Simulation summary

r2SCAN predicts that cubic La₆CoRuIn₂ (Fm-3m) has a bulk modulus K of 48 GPa.